First-principles data

Sc6CO2N3 [#12]; r2SCAN meta-GGA; mean atomic volume: 11.4 A^3/atom